First-principles data

Cd2SeS [Cm] was studied in GGA-PBEsol, where its shear modulus (VRH average) equals 15.82 GPa, its E_VRH equals 43.40 GPa, its max. Γ phonon freq. (computed cell) equals 275.1 1/cm, its mixing energy relative to CdSe and CdS in the P63mc structure equals 6.147 meV atom⁻¹, its Voigt-Reuss-Hill Poisson ratio ν_VRH equals 0.372 and its longitudinal wave speed cL in a polycrystal equals 3.837 km/s.